Simulation summary

- Zn4AuSr2Si3 (space group No. 115): r2SCAN E_f -0.38 eV/atom